compound; space group; functional; result
Mg2Ni2Ga3; C2/m; r2SCAN meta-GGA; "volume of the unit cell 212.2 Å³; number of atoms in the cell 14"
orthorhombic IrAsS; Pca2₁; DFT (PBE); conventional cell volume (12 atoms) 199.4 Å³